Computed values

Formula & Space group & Functional & Cohesive energy with SOC [eV per atom] \\
\hline
La2Ir & Cmc21 & r²SCAN & 5.32 \\